First-principles data

W₂S₃Te (space group Pmn2₁, #31) / PBE+D3(BJ) / conventional cell volume: 230.3 Å³ / number of atoms in the cell: 12 / volume per atom: 19.19 Å³
hcp Ag / PBE+D3(BJ) / cell volume: 33.94 Å³ / number of atoms in the cell: 2 / volume per atom: 16.97 Å³
CsPbClF₂ (space group P4mm, #99) / r2SCAN+rVV10 / cell volume V (5 atoms): 135.6 Å³
SnTiO₂S (space group Pmm2, #25) / optB88-vdW (remark: doubtful: it relaxed to a cell whose proportions differ from the given one's by over 8%) / cell volume V: 83.38 Å³ / number of atoms in the cell: 5
GeSiO4 (space group C2/m) / PBEsol / unit cell volume: 229.3 Å³ / number of formula units Z: 4
Li₃(O₂)F (space group R3̄c, #167) / rev-vdW-DF2 / volume of the conventional unit cell (hexagonal axes): 302.8 Å³ / number of atoms in the cell: 36
SiSeF8 (space group F-43m) / r2SCAN+rVV10 / unit cell volume (40 atoms): 577.6 Å³
Ag₂S (space group Pn3̄m, #224) / WC / conventional cell volume: 152.4 Å³ / number of atoms in the cell: 6 / volume per atom: 25.40 Å³
GaAl₃P₂Bi₂ (space group R3m, #160) / LDA / cell volume V (hexagonal axes): 599.6 Å³ / number of formula units Z: 3
Lu₂ScInGaN₅ (space group Imm2, #44) / SevenNet-0+D3(BJ) (machine-learned potential) / volume of the unit cell: 239.3 Å³ / number of formula units Z: 2 / volume per atom: 11.96 Å³
In₃P₂As (space group P3m1, #156) / PET-MAD-S 1.6 (machine-learned potential) / cell volume V (6 atoms): 159.5 Å³
CuBr₃ (space group P1̄, #2) / r2SCAN+rVV10 / unit cell volume (8 atoms): 212.9 Å³ / volume per atom: 26.61 Å³